DFT results

* Pd2Hg3 (I4/mmm): r²SCAN+rVV10 conventional cell volume (Z = 2) 182.8 Å³, volume per atom 18.28 Å³
* LuTaO4 (P2/c): MACE-MPA-0 (machine-learned potential) (remark: doubtful: this method may have relaxed the cell to another structure than the given one) volume of the unit cell 151.5 Å³, number of formula units Z 2
* BaSrS2 (R-3m): r²SCAN+rVV10 volume of the unit cell (hexagonal axes) 358.3 Å³, number of formula units Z 3
* LaCu2O4 (C2/c): r²SCAN+U+rVV10 cell volume (28 atoms) 334.0 Å³
* TaNb2MoCo8 (R3m): MACE-MPA-0 (machine-learned potential) cell volume V (hexagonal axes, 36 atoms) 454.4 Å³
* PtCuAl (P6_3/mmc): r2SCAN unit cell volume (Z = 2) 82.92 Å³
* marcasite-type OsAs2: PBEsol unit cell volume 101.2 Å³, number of formula units Z 2
* SrLa3Mg4 (P4/mmm): PBEsol conventional cell volume 248.0 Å³, number of atoms in the cell 8, volume per atom 31.00 Å³